Simulation summary

In3GaP4 in P3m1 / PET-OMat-S (machine-learned potential) / cell volume V: 200.5 Å³ / number of formula units Z: 1
Ti4ZrFe5 in P4/mmm / LDA / volume of the conventional unit cell: 125.7 Å³ / number of formula units Z: 1